| Crystal | Space group | Method | Result |
|---|---|---|---|
| Cs2K2HgBi2 | R-3m, No. 166 | r²SCAN shifted to the HSE06 gap + SOC | calculated absorption threshold measured from the band-gap energy 0.65 eV; threshold energy for direct absorption of 10 per micrometer 2.04 eV; α_direct at λ = 589 nm 12 per μm; theoretical maximum power conversion efficiency of a 0.5 μm thick solar cell from direct absorption 12.0 % |
| Rb2PuTa3O12 | R-3m, No. 166 | r²SCAN+U | volume 16.3 A^3/atom |